Q: What does r2SCAN+rVV10 give for RbTlAgBr6 [C2]?
A: The electron effective mass along [010] is 2.4 mₑ, the effective electron mass at 2° to the ab-plane normal is 8.8 mₑ and the electron effective mass in a direction tilted 2 degrees from the a axis is 24 mₑ.

Task: estimate the r2SCAN with HSE06 band edges result for the H_i defect in BCuSe2 [Pna21] (at the allowed chemical potentials that minimize its formation energy).
Answer: E_form at the VBM (q = +1) 1.37 eV and E_form at the VBM (q = -1) 2.30 eV

Task: estimate the r2SCAN+rVV10 result for Ca2H3O6Ru [R3].
Answer: G-modulus 35 GPa and E 90 GPa

Q: What does r2SCAN+SOC give for mobile holes (h⁺) in Cu2MgSe3SiTe [Cm] (remark: The undoped crystal's own electrons and holes change the coefficient by 10 μV/K or more up to 10¹⁸ per cm³ at 900 K, and the second set's often at heavier doping and lower temperature too. Those values hang on the gap, and on giving electrons and holes the same relaxation time. r2SCAN usually makes a gap too narrow. HSE06 gives these bands a gap of 1.70 eV)?
A: The maximum power factor divided by relaxation time at 300 K with a Seebeck coefficient magnitude of at least 100 μV/K is 15 ×10¹⁰ W/(m K² s).

Task: estimate the a learned potential result for amorphous Ge31As12Se57.
Answer: mass density (ρ) 4.260 g/cm³, total atom concentration 33.527 atoms/nm³ and average coordination 2.757

Q: What does GW (G0W0 from r2SCAN) give for CaHIO [P63mc] (at a pressure of 1.5 GPa)?
A: The computed lowest direct band-gap energy E_dir is 5.620 eV.

Q: What does r²SCAN give for ErTlZn [P63/mmc]?
A: The K_0 is 74 GPa.

Q: What does r2SCAN+rVV10 give for amorphous AlPOx (Al:P = 80:20) (remark: a learned potential made the glass; this method failed its lab check; its conductivities tend to be low)?
A: The κ_AF at 600 K is 1.37 W m-1 K-1.

Task: estimate the r²SCAN result for P2O5 [Fdd2].
Answer: averaged P self-IFC 1025 N/m and averaged O self-IFC 427 N/m

Task: estimate the r²SCAN result for Y2Au3Ga [Pmm2].
Answer: worst-axis ρ_0λ 24.8 ×10⁻¹⁶ Ω m²

Task: estimate the r²SCAN result for LaNaO6Ti2 [P4/mmm] (+1.6% [110] uniaxial strain).
Answer: mean strain normal to the load axis -0.402 %

Q: What does r²SCAN give for Ag2Zn9Zr [R-3m]?
A: The Zr-site V_zz is 4.45 ×10²¹ V/m², the EFG asymmetry parameter η at the Zr site is 0.00, the absolute value of eQV_zz/h at the zirconium nucleus is 18.9 MHz, the max. NQR freq. (Zr) is 5.68 MHz, the Ag-site V_zz is -0.26 ×10²¹ V/m² and the EFG asymmetry parameter η at the Ag site is 0.00.

Q: What does r2SCAN+rVV10 give for HfSSe2 [P-1]?
A: The calculated density is 6.86 g/cm³, the decomposition energy ΔE_d (compound minus competing phases) is -6 meV/atom and the crystal binding energy relative to isolated atoms is 5.06 eV atom⁻¹.

Task: estimate the r²SCAN result for Mo3V [Immm].
Answer: K_0 256 GPa

Task: estimate the GGA-PBEsol result for CaSeTe3Zn3 [R3m] (at a pressure of 2 GPa).
Answer: orientationally averaged electronic relative permittivity ε_r,∞ 7.479 and n_∞ (orientational average) 2.735

Task: estimate the r²SCAN result for Al5Ni4Pd [P4/mmm].
Answer: free-carrier plasma frequency 6.71 eV, root-mean-square Fermi velocity 7.45 ×10⁵ m/s, ρ·λ 8.33 ×10⁻¹⁶ Ω m², minimum unscreened plasma frequency 6.19 eV, max. plasma freq. 6.95 eV and product of bulk resistivity and mean free path (ρ_0λ) along the optimal axis 7.78 ×10⁻¹⁶ Ω m²